First-principles data

- Cs2MnSe2 (Ibam): r2SCAN+rVV10 energy separation to the next valence band of the same spin 0.03 eV
- Mn4Co3Ni (Amm2), in the Ti4Co3Ni lattice: DFT-PBEsol mean nearest-neighbour (NN) spacing 2.490 Å, average Mn-site bond length (first coordination sphere) 2.583 Å
- Nb3Ge2 (P4/mbm): DFT (r2SCAN) calculated density 8.42 g/cm^3, energy relative to competing phases 42 meV/atom, E_coh 5.90 eV per atom, total density of states (TDOS) at EF 0.61 per eV per atom
- Li2RhIn (F-43m): DFT (LDA) V/N 14.6 Å3/atom